According to r2SCAN meta-GGA, TaVP [Pnma] has a lightness in the CIE L*a*b* color space of 79, an a* coordinate in CIELAB color space of 2, a yellowness (b*) of 3 and a C* (CIELAB color) of 4.
According to r2SCAN meta-GGA, AgAu4In [C2/m] has a lightness in the CIE L*a*b* color space of 89, an a* coordinate in CIELAB color space of -1, a yellowness (b*) of 12 and a C* (CIELAB color) of 12.